| compound | symmetry | functional | mean interband ε2 from 800 to 2500 nm |
|---|---|---|---|
| Ni3Cu3Zn2B | P-62m | DFT-r2SCAN | 20 |
| tetragonal Pd$_2$Ag$_2$Al | I4/mmm | DFT-r2SCAN | 32 |
| hexagonal Mg$_4$Rh$_2$AlSi | P-6m2 | DFT-r2SCAN | 16 |
| monoclinic Zr$_3$InS | C2/m | DFT-r2SCAN | 30 |
| monoclinic Sr$_3$Pd$_2$Sb$_4$ | C2/m | r2SCAN+rVV10 | 7.4 |
| rhombohedral Ta$_6$Al$_7$ | R-3m | DFT-r2SCAN | 37 |
| Hf3Ga5 | Cmcm | DFT-r2SCAN | 32 |
| BaRu2B2 | I4/mmm | DFT-r2SCAN | 11 |
| tetragonal Pd$_9$Ag$_2$Sb | P4/mmm | DFT-r2SCAN | 62 |
| orthorhombic Tc$_2$Ru$_5$Ir | Amm2 | DFT-r2SCAN | 63 |
| tetragonal RhO$_2$ | P4$_2$/mnm | DFT-r2SCAN | 11 |
| orthorhombic Pd$_6$Zn$_5$In | Cmmm | DFT-r2SCAN | 17 |
| Ta2Ni2Pt | P4/mbm | DFT-r2SCAN | 25 |
| La8As4PSe3 | R-3m | r2SCAN+rVV10 | 0.40 |
| tetragonal MgTa$_2$Ir$_2$ | P4/mbm | DFT-r2SCAN | 33 |
| rhombohedral YZrPSe | R3m | DFT-r2SCAN | 33 |